compound  symmetry  case  functional  result
S9Sn4TeZr  P3m1  -  BEEF-vdW  cell volume per atom 26.3 Å3/atom
Ta(110) on NaTaO3(001) (orthorhombic perovskite structure)  -  -  r²SCAN+rVV10 with HSE06 band edges  Schottky barrier to the conduction band 0.0711 eV
FrKAg2Te2  P-3m1  -  DFT (r2SCAN)  lowest zone-center optical phonon frequency (negative if imaginary) 36.18 1/cm
CGe2Si2Ta  Imm2  -  PET-MAD-S 1.6 (machine-learned potential)  lowest zone-center optical phonon frequency (negative if imaginary) 76.00 1/cm
InS4Sc6  Cmcm  (001) surface, Sc termination above S and, on the other side, S termination above Sc  DFT (r2SCAN)  mean surface energy γ 1.22 J/m2; mean tensile surface stress averaged over in-plane directions 0.5 N/m
HgTa5  P4/mmm  -  TPSS  electronic density of states near the Fermi level (within about 0.2 eV) 1.106 states/eV per atom
Ag4CaP2  P42/mnm  (001) surface, 8.2 Å film  hybrid DFT (HSE06)  work function 4.94 eV
(AgxCu1−x)2CdSiS4 (x = 0.125)  Pmn21  chemically disordered alloy  hybrid DFT (HSE06)  calculated energy band gap 2.29 eV
MgHfO2(OH)2  P21/c  (001) surface  r²SCAN+rVV10  surface formation energy 1.18 J/m2
CaGaSiY  Amm2  -  DFT (r2SCAN)  electron-phonon coupling parameter 0.432; electron mean free path at 300 K 4.506 nm
Ni3S4  Fd-3m  -  DFT (r2SCAN)  spin wave (SW) bandwidth WSW 360 meV
ordered In0.625Al0.375P0.5Sb0.5  R3m  -  DFT (PBEsol)  cell volume per atom 27.8 Å3/atom